Calculated properties

* Ca$_{6}$P$_{3}$N [R$\bar{3}$]: r2SCAN+rVV10 heat capacity at 50 K and constant volume 46 J/(mol K), heat capacity at 100 K and constant volume 127 J/(mol K), heat capacity at 200 K and constant volume 202 J/(mol K), heat capacity at 298 K and constant volume 226 J/(mol K), heat capacity at 600 K and constant volume 243 J/(mol K), heat capacity at 1000 K and constant volume 247 J/(mol K)
* half-Heusler ZrIrSb: r2SCAN meta-GGA heat capacity at 50 K and constant volume 20.7 J/(mol K), heat capacity at 100 K and constant volume 49.2 J/(mol K), heat capacity at 200 K and constant volume 66.6 J/(mol K), heat capacity at 298 K and constant volume 71.1 J/(mol K), heat capacity at 600 K and constant volume 73.8 J/(mol K), heat capacity at 1000 K and constant volume 74.4 J/(mol K)
* Ag$_{3}$CuF$_{8}$ [R$\bar{3}$m]: r2SCAN meta-GGA heat capacity at 50 K and constant volume 64 J/(mol K), heat capacity at 100 K and constant volume 146 J/(mol K), heat capacity at 200 K and constant volume 234 J/(mol K), heat capacity at 298 K and constant volume 265 J/(mol K), heat capacity at 600 K and constant volume 290 J/(mol K), heat capacity at 1000 K and constant volume 296 J/(mol K)
* Mn3Ni20P6 [Fm-3m]: r2SCAN meta-GGA heat capacity at 50 K and constant volume 142 J/(mol K), heat capacity at 100 K and constant volume 362 J/(mol K), heat capacity at 200 K and constant volume 571 J/(mol K), heat capacity at 298 K and constant volume 644 J/(mol K), heat capacity at 600 K and constant volume 702 J/(mol K), heat capacity at 1000 K and constant volume 716 J/(mol K)
* P$_{2}$Te$_{2}$O$_{9}$ [Cc]: r2SCAN meta-GGA heat capacity at 50 K and constant volume 39 J/(mol K), heat capacity at 100 K and constant volume 96 J/(mol K), heat capacity at 200 K and constant volume 172 J/(mol K), heat capacity at 298 K and constant volume 218 J/(mol K), heat capacity at 600 K and constant volume 285 J/(mol K), heat capacity at 1000 K and constant volume 308 J/(mol K)
* HfTi$_{5}$N$_{5}$ [C2/m]: r2SCAN meta-GGA heat capacity at 50 K and constant volume 15 J/(mol K), heat capacity at 100 K and constant volume 70 J/(mol K), heat capacity at 200 K and constant volume 158 J/(mol K), heat capacity at 298 K and constant volume 206 J/(mol K), heat capacity at 600 K and constant volume 254 J/(mol K), heat capacity at 1000 K and constant volume 266 J/(mol K)
* Ga$_{2}$AlCrSe$_{6}$ [C2/c]: r2SCAN meta-GGA heat capacity at 50 K and constant volume 75 J/(mol K), heat capacity at 100 K and constant volume 154 J/(mol K), heat capacity at 200 K and constant volume 216 J/(mol K), heat capacity at 298 K and constant volume 233 J/(mol K), heat capacity at 600 K and constant volume 245 J/(mol K), heat capacity at 1000 K and constant volume 248 J/(mol K)
* Ag$_{2}$MgSnTe$_{4}$ [I$\bar{4}$2m]: r2SCAN+rVV10 heat capacity at 50 K and constant volume 99.2 J/(mol K), heat capacity at 100 K and constant volume 154.4 J/(mol K), heat capacity at 200 K and constant volume 185.6 J/(mol K), heat capacity at 298 K and constant volume 192.8 J/(mol K), heat capacity at 600 K and constant volume 197.6 J/(mol K), heat capacity at 1000 K and constant volume 199.2 J/(mol K)
* TeOF$_{2}$ [P2$_{1}$]: r2SCAN+rVV10 heat capacity at 50 K and constant volume 20.8 J/(mol K), heat capacity at 100 K and constant volume 42.8 J/(mol K), heat capacity at 200 K and constant volume 68.8 J/(mol K), heat capacity at 298 K and constant volume 81.6 J/(mol K), heat capacity at 600 K and constant volume 94.0 J/(mol K), heat capacity at 1000 K and constant volume 97.6 J/(mol K)
* Ga$_{2}$GeO$_{4}$ [Ama2]: r2SCAN meta-GGA heat capacity at 50 K and constant volume 26.6 J/(mol K), heat capacity at 100 K and constant volume 62.3 J/(mol K), heat capacity at 200 K and constant volume 107.8 J/(mol K), heat capacity at 298 K and constant volume 133.0 J/(mol K), heat capacity at 600 K and constant volume 161.0 J/(mol K), heat capacity at 1000 K and constant volume 169.4 J/(mol K)
* rubidium lanthanum tungstate (RbLaW2O8) [C2/m]: r2SCAN meta-GGA heat capacity at 50 K and constant volume 54 J/(mol K), heat capacity at 100 K and constant volume 114 J/(mol K), heat capacity at 200 K and constant volume 188 J/(mol K), heat capacity at 298 K and constant volume 229 J/(mol K), heat capacity at 600 K and constant volume 276 J/(mol K), heat capacity at 1000 K and constant volume 290 J/(mol K)
* ZrPtAl [P$\bar{6}$2m]: r2SCAN meta-GGA heat capacity at 50 K and constant volume 21.6 J/(mol K), heat capacity at 100 K and constant volume 45.6 J/(mol K), heat capacity at 200 K and constant volume 64.2 J/(mol K), heat capacity at 298 K and constant volume 69.6 J/(mol K), heat capacity at 600 K and constant volume 73.5 J/(mol K), heat capacity at 1000 K and constant volume 74.4 J/(mol K)
* C$_{4}$H$_{4}$MnN$_{8}$O$_{2}$ [P2$_{1}$/c]: r2SCAN+rVV10 heat capacity at 50 K and constant volume 51 J/(mol K), heat capacity at 100 K and constant volume 108 J/(mol K), heat capacity at 200 K and constant volume 180 J/(mol K), heat capacity at 298 K and constant volume 234 J/(mol K), heat capacity at 600 K and constant volume 336 J/(mol K), heat capacity at 1000 K and constant volume 399 J/(mol K)
* La$_{2}$YScSe$_{6}$ [P2$_{1}$/c]: r2SCAN+rVV10 heat capacity at 50 K and constant volume 99 J/(mol K), heat capacity at 100 K and constant volume 181 J/(mol K), heat capacity at 200 K and constant volume 228 J/(mol K), heat capacity at 298 K and constant volume 239 J/(mol K), heat capacity at 600 K and constant volume 247 J/(mol K), heat capacity at 1000 K and constant volume 249 J/(mol K)
* rubidium carbodiimide (Rb2CN2) [C2/m]: r2SCAN meta-GGA heat capacity at 50 K and constant volume 42.5 J/(mol K), heat capacity at 100 K and constant volume 71.0 J/(mol K), heat capacity at 200 K and constant volume 88.5 J/(mol K), heat capacity at 298 K and constant volume 96.5 J/(mol K), heat capacity at 600 K and constant volume 110.0 J/(mol K), heat capacity at 1000 K and constant volume 117.5 J/(mol K)
* CaPtSn [Pnma]: r2SCAN meta-GGA heat capacity at 50 K and constant volume 30.6 J/(mol K), heat capacity at 100 K and constant volume 56.1 J/(mol K), heat capacity at 200 K and constant volume 69.3 J/(mol K), heat capacity at 298 K and constant volume 72.3 J/(mol K), heat capacity at 600 K and constant volume 74.1 J/(mol K), heat capacity at 1000 K and constant volume 74.7 J/(mol K)
* orthorhombic Dy$_{2}$TiO$_{5}$: r2SCAN meta-GGA heat capacity at 50 K and constant volume 24.0 J/(mol K), heat capacity at 100 K and constant volume 64.0 J/(mol K), heat capacity at 200 K and constant volume 123.2 J/(mol K), heat capacity at 298 K and constant volume 153.6 J/(mol K), heat capacity at 600 K and constant volume 185.6 J/(mol K), heat capacity at 1000 K and constant volume 194.4 J/(mol K)
* Sr3Si2B6O16 [P-1]: r2SCAN meta-GGA heat capacity at 50 K and constant volume 51 J/(mol K), heat capacity at 100 K and constant volume 143 J/(mol K), heat capacity at 200 K and constant volume 281 J/(mol K), heat capacity at 298 K and constant volume 386 J/(mol K), heat capacity at 600 K and constant volume 556 J/(mol K), heat capacity at 1000 K and constant volume 624 J/(mol K)
* strontium hexahydroxozincate (Sr2Zn(OH)6) [P2$_{1}$/c]: r2SCAN meta-GGA heat capacity at 50 K and constant volume 45 J/(mol K), heat capacity at 100 K and constant volume 110 J/(mol K), heat capacity at 200 K and constant volume 189 J/(mol K), heat capacity at 298 K and constant volume 232 J/(mol K), heat capacity at 600 K and constant volume 292 J/(mol K), heat capacity at 1000 K and constant volume 318 J/(mol K)
* K2AgAs [Cmcm]: r2SCAN+rVV10 heat capacity at 50 K and constant volume 50.0 J/(mol K), heat capacity at 100 K and constant volume 80.4 J/(mol K), heat capacity at 200 K and constant volume 94.0 J/(mol K), heat capacity at 298 K and constant volume 97.2 J/(mol K), heat capacity at 600 K and constant volume 99.2 J/(mol K), heat capacity at 1000 K and constant volume 99.6 J/(mol K)
* Cs2Sr2(CO3)3 [I213]: r2SCAN meta-GGA heat capacity at 50 K and constant volume 102 J/(mol K), heat capacity at 100 K and constant volume 182 J/(mol K), heat capacity at 200 K and constant volume 240 J/(mol K), heat capacity at 298 K and constant volume 274 J/(mol K), heat capacity at 600 K and constant volume 339 J/(mol K), heat capacity at 1000 K and constant volume 371 J/(mol K)
* BiAuO$_{3}$ [Pbcm]: r2SCAN meta-GGA heat capacity at 50 K and constant volume 30.0 J/(mol K), heat capacity at 100 K and constant volume 55.0 J/(mol K), heat capacity at 200 K and constant volume 86.0 J/(mol K), heat capacity at 298 K and constant volume 102.0 J/(mol K), heat capacity at 600 K and constant volume 118.0 J/(mol K), heat capacity at 1000 K and constant volume 122.0 J/(mol K)
* Mg$_{14}$ZnMnO$_{16}$ [Pmmm]: r2SCAN+U heat capacity at 50 K and constant volume 22 J/(mol K), heat capacity at 100 K and constant volume 150 J/(mol K), heat capacity at 200 K and constant volume 448 J/(mol K), heat capacity at 298 K and constant volume 602 J/(mol K), heat capacity at 600 K and constant volume 739 J/(mol K), heat capacity at 1000 K and constant volume 778 J/(mol K)
* Ca2CuO3 [Immm]: r2SCAN meta-GGA heat capacity at 50 K and constant volume 12.6 J/(mol K), heat capacity at 100 K and constant volume 51.6 J/(mol K), heat capacity at 200 K and constant volume 102.0 J/(mol K), heat capacity at 298 K and constant volume 123.6 J/(mol K), heat capacity at 600 K and constant volume 142.2 J/(mol K), heat capacity at 1000 K and constant volume 147.0 J/(mol K)